amorphous ZrO2, Ir on Zr's site | hybrid DFT (HSE06) (remark: this method failed its lab check; a learned potential made the glass) | standard deviation over sites of the transition level above valence band (+1/0) 0.33 eV | standard deviation over sites of the transition level above valence band (0/-1) 0.36 eV | standard deviation over sites of the transition level above valence band (-1/-2) 0.48 eV | standard deviation over sites of the transition level above valence band (-2/-3) 0.56 eV | standard deviation over sites of the transition level above valence band (+1/-1) 0.27 eV | standard deviation over sites of the transition level above valence band (-1/-3) 0.41 eV
Ba3VPO8 (R-3m), configurationally random alloy | DFT (r2SCAN) | mixing energy 1.9 meV/atom | interaction parameter 0.048 eV per shared site | density 5.19 g/cm³ | volume above Vegard's law 0.0 %
MoTi2Al3 (Pm) | DFT (r2SCAN) | volume 16 Å³ per atom
TlAgSbBr6 (P-31c) | r2SCAN+rVV10 | interband ε2 (0.5 eV) 13 | interband ε2 (0.75 eV) 7.8 | interband ε2 (1 eV) 1.2 | interband ε2 (1.25 eV) 0.75 | interband ε2 (1.5 eV) 0.51 | interband ε2 (2 eV) 0.81